Simulation summary

| formula | symmetry | method | remark | lowest optical phonon frequency at Γ (imaginary shown as negative) [cm⁻¹] |
|---|---|---|---|---|
| K2V2Br5Cl | Amm2 | PET-OMat-S (machine-learned potential) | not the ground state | -33.93 |